Computed values

Calculations on CrSi₁₂As₆ (space group R3̄) with DFT-r2SCAN yield a magnetic moment of 0.00 μB/formula unit. With DFT-r2SCAN, we obtain for Mn₂SeO₆ (space group P4₂/mnm) (remark: another spin order may be lower) a magnetic moment of 8.00 μB/formula unit. With r2SCAN+rVV10, we obtain for La₄Sn₂O (space group I4/mmm) a magnetic moment of 1.48 μB/formula unit. Calculations on Bi6Ti4O17 (space group P1) with DFT-r2SCAN yield a magnetic moment of 0.00 μB/formula unit. Calculations on Th₅InAs₄ (space group R3̄m) with DFT-r2SCAN yield a magnetic moment of 0.00 μB/formula unit. Calculations on MgNi₂O₄ (space group I4₁/a) with rSCAN yield a magnetic moment of 2.00 μB/formula unit. With DFT-PBEsol, we obtain for TaMn₄Cd (space group F4̄3m) (remark: another spin order may be lower) a magnetic moment of 2.21 μB/formula unit. With DFT-r2SCAN, we obtain for Mn₂Au₂Al (space group I4/mmm) a magnetic moment of 0.00 μB/formula unit. With PW91, we obtain for MnAu₃ (space group Cmmm) (remark: not the ground state) a magnetic moment of 4.25 μB/formula unit. With r2SCAN+rVV10, we obtain for Tl2TeI6 (space group P21/c) a magnetic moment of 0.00 μB/formula unit. With DFT-PBE, we obtain for Fe₃Co₂Ni₇ (space group P4̄m2) (remark: another spin order may be lower) a magnetic moment of 15.89 μB/formula unit. Calculations on Gd₄C₂SeF₂ (space group R3̄m) with DFT-r2SCAN yield a magnetic moment of 0.00 μB/formula unit. With DFT-r2SCAN, we obtain for SrNb₃O₆ (space group P6̄) (remark: the magnetic order is undecided) a magnetic moment of 0.2 μB/formula unit. Calculations on Rb₂HgBeF₆ (space group Fm3̄m) with PBE0 yield a magnetic moment of 0.00 μB/formula unit. Calculations on pyrochlore scandium digermanate with PBE0 yield a magnetic moment of 0.00 μB/formula unit. Calculations on Mn₂FePtNi₄ (space group Pmm2) with DFT-PBEsol (remark: another spin order may be lower) yield a magnetic moment of 10.03 μB/formula unit.